Simulation summary

We ran PBE on alpha-CdP₂ and found that its cell volume (12 atoms) is 286.3 Å³.
We ran r2SCAN+rVV10 on ZrCaF₆ [R3̄] and found that its cell volume (hexagonal axes) is 381.6 Å³, its number of formula units Z is 3 and its volume per atom is 15.90 Å³.
We ran r2SCAN on AuAgRh₂Hf₈ [I4/mmm] and found that its cell volume is 468.6 Å³, its number of atoms in the cell is 24 and its volume per atom is 19.52 Å³.
When Rh₈Fe₅Si₃ [Pm3̄m] is calculated with r2SCAN, the cell volume is 208.3 Å³, the number of atoms in the cell is 16 and the volume per atom is 13.02 Å³.
When Pd2Au2Sn [I4/mmm] is calculated with r2SCAN, the cell volume (Z = 2) is 170.9 Å³.
When Ca2CdSbBi [Cmc21] is calculated with HSE06, the cell volume is 612.6 Å³, the number of formula units Z is 4 and the volume per atom is 30.63 Å³.
We ran r2SCAN on VPdSi2 [P4/mmm] and found that its cell volume (Z = 1) is 52.95 Å³.
We ran r2SCAN+U on IrGaFeO₆ [Cmmm] and found that its cell volume is 373.0 Å³ and its number of atoms in the cell is 36.
When Ta₃N₅ [Imm2] is calculated with LDA, the cell volume is 179.0 Å³ and the number of formula units Z is 2.
We ran r2SCAN on L12 Al₃Y [Pm3̄m] and found that its cell volume is 76.38 Å³, its number of formula units Z is 1 and its volume per atom is 19.10 Å³.
When GaLiGe [F4̄3m] is calculated with PBEsol, the cell volume (Z = 4) is 213.2 Å³.
We ran HISS on Mo2W3Al [Cm] and found that its cell volume (Z = 2) is 184.7 Å³.